DFT results

formula; symmetry; theory; result; measured
D022 TiAl3; -; r²SCAN; "average linear thermal expansion coefficient at 1000 K 11.8 10⁻⁶/K; average linear thermal expansion coefficient at 1300 K 12.0 10⁻⁶/K"; -
C14 MgZn2; -; r²SCAN; "average linear thermal expansion coefficient at 100 K 14.6 10⁻⁶/K; average linear thermal expansion coefficient at 200 K 19.7 10⁻⁶/K; average linear thermal expansion coefficient at room temperature 21.0 10⁻⁶/K; average linear thermal expansion coefficient at 400 K 22.0 10⁻⁶/K; average linear thermal expansion coefficient at 500 K 22.0 10⁻⁶/K; average linear thermal expansion coefficient at 700 K 22.0 10⁻⁶/K"; -
alpha-Ca; -; r²SCAN; "average linear thermal expansion coefficient at 100 K 14.9 10⁻⁶/K; average linear thermal expansion coefficient at 200 K 18.0 10⁻⁶/K; average linear thermal expansion coefficient at room temperature 18.8 10⁻⁶/K; average linear thermal expansion coefficient at 400 K 19.1 10⁻⁶/K; average linear thermal expansion coefficient at 500 K 19.2 10⁻⁶/K; average linear thermal expansion coefficient at 700 K 19.4 10⁻⁶/K"; linear thermal expansion coefficient = 22 10⁻⁶/K (fcc, 298 K)
Fe3Co4Al; No. 123; r²SCAN; "average linear thermal expansion coefficient at 100 K 3.7 10⁻⁶/K; average linear thermal expansion coefficient at 200 K 7.4 10⁻⁶/K; average linear thermal expansion coefficient at room temperature 8.5 10⁻⁶/K; average linear thermal expansion coefficient at 400 K 8.9 10⁻⁶/K; average linear thermal expansion coefficient at 500 K 9.2 10⁻⁶/K; average linear thermal expansion coefficient at 700 K 9.3 10⁻⁶/K"; -
MgGeAs2; No. 122; r²SCAN; "average linear thermal expansion coefficient at 1000 K 6.4 10⁻⁶/K; average linear thermal expansion coefficient at 1300 K 6.4 10⁻⁶/K"; -